Calculated properties

Calculations on Mn3OF5 (Cmmm) with r²SCAN yield a total magnetic moment per formula unit of 0.00 μB.
Calculations on AgScS₂ (P3₁21, No. 152) with r²SCAN yield a total spin moment of 0.00 μB per formula unit.
With r²SCAN, we obtain for Rh₃Pt₄As₈P₆ (P2₁/c, No. 14) a magnetic moment of 0.00 μB per formula unit.
With PBE+U, we obtain for CdMnNb2O7 (Ima2) a net magnetic moment of 0.00 μB/formula unit.
With r²SCAN, we obtain for YCrF6 (R-3) (remark: the magnetic order is undecided) a net magnetic moment of 0.00 μB/formula unit.
With AM05, we obtain for Fe₃CoPtNi (P4mm, No. 99) (remark: another spin order may be lower) a net moment per formula unit of 10.76 μB.
Calculations on B-type dysprosium(III) oxide with HSE06 (remark: 4f moments left out) yield a magnetic moment per formula unit of 0.00 μB.
With r2SCAN+U, we obtain for Ca₃V₂O₇ (Cm, No. 8) a magnetic moment of 0.00 μB per formula unit.
Calculations on K₄IrAgSn₉ (Fmm2, No. 42) with r2SCAN+rVV10 yield a net moment per formula unit of 0.00 μB.
Calculations on Mn₃Nb₆O₁₁ (P-3m1, No. 164) with r2SCAN+U (remark: the magnetic order is undecided) yield a magnetic moment per formula unit of 0.00 μB.
Calculations on NiFe₃O₆ (Cmmm, No. 65) with MS0 (remark: not the ground state) yield a magnetic moment per formula unit of 7.31 μB.
Calculations on dilithium peroxide (Immm, No. 71) with r²SCAN yield a total spin moment of 0.00 μB per formula unit.
Calculations on CrTi₂(PO₄)₃ (C2/c, No. 15) with r2SCAN+U yield a total magnetic moment per formula unit of 0.00 μB.
Calculations on Ag₇CuGa₈Te₈S₈ (P1, No. 1) with HSEsol yield a magnetic moment of 0.00 μB per formula unit.
Calculations on RbI₅ (Cc, No. 9) with r2SCAN+rVV10 yield a total magnetic moment per formula unit of 0.00 μB.
Calculations on MnFeNiSi (F-43m, No. 216) with r²SCAN yield a net magnetic moment of 5.0 μB per formula unit.